Simulation summary

Ni2AsS2 [P6_3/mmc] by r²SCAN+rVV10 => hyperbolic spectral bandwidth Δ(ħω) 0.00 eV, mean interband ε″ (800–2500 nm) 32
Ba2AuIn [P4/mmm] by r²SCAN => hyperbolic spectral bandwidth Δ(ħω) 0.00 eV, mean interband ε″ (800–2500 nm) 28
Ca6Ag5Si [Cmmm] by r²SCAN => hyperbolic spectral bandwidth Δ(ħω) 0.00 eV, mean interband ε″ (800–2500 nm) 36
W3Ir5 [Cmmm] by r²SCAN => hyperbolic spectral bandwidth Δ(ħω) 0.00 eV, mean interband ε″ (800–2500 nm) 68
In6GaBi2 [C2/m] by r²SCAN+rVV10 => hyperbolic spectral bandwidth Δ(ħω) 0.00 eV, mean interband ε″ (800–2500 nm) 87
BaCoSi2 [R-3m] by r²SCAN => hyperbolic spectral bandwidth Δ(ħω) 0.00 eV, mean interband ε″ (800–2500 nm) 28
Zr2Se2S [C2/c] by r²SCAN => hyperbolic spectral bandwidth Δ(ħω) 0.29 eV, mean interband ε″ (800–2500 nm) 17
LaIn2Ga2 [I4/mmm] by r²SCAN => hyperbolic spectral bandwidth Δ(ħω) 0.00 eV, mean interband ε″ (800–2500 nm) 47